1. Y$_3$AlSb$_4$ (P2/m, no. 10): r2SCAN+rVV10 unit cell volume (16 atoms) 466.7 Å³
2. TiVC (I-42d, no. 122): DFT-PBEsol volume of the conventional unit cell 282.5 Å³, number of atoms in the cell 24, volume per atom 11.77 Å³
3. Al (I4/mmm): PET-MAD-S 1.6 (machine-learned potential) unit cell volume (2 atoms) 31.86 Å³
4. PbFCl-type CaHCl (P4/nmm): DFT-r2SCAN cell volume 100.1 Å³, number of formula units Z 2, volume per atom 16.69 Å³
5. Rh$_2$P (Fm-3m, no. 225): DFT-r2SCAN cell volume V 167.0 Å³, number of atoms in the cell 12
6. sphalerite-type CdTe: revTPSS conventional cell volume (8 atoms) 281.6 Å³
7. BaMgCl$_4$ (I4$_1$/a, no. 88): r2SCAN+rVV10 cell volume V (Z = 4) 678.0 Å³
8. SrAg$_2$Te$_2$ (P-3m1, no. 164): MACE-MPA-0 (machine-learned potential) unit cell volume 150.1 Å³, number of formula units Z 1
9. BaLaPuO$_6$ (P-31c, no. 163): r2SCAN+U volume of the unit cell (Z = 2) 329.6 Å³, volume per atom 18.31 Å³
10. BaMgBi$_2$ (P2$_1$/m, no. 11): r2SCAN+rVV10 volume of the conventional unit cell 273.7 Å³, number of atoms in the cell 8
11. In$_2$GaAs$_3$ (Cmc2$_1$, no. 36): DFT-r2SCAN unit cell volume (Z = 4) 635.9 Å³, volume per atom 26.50 Å³
12. Ag (Fm-3m, no. 225): GFN1-xTB (tight binding) cell volume (4 atoms) 75.65 Å³, volume per atom 18.91 Å³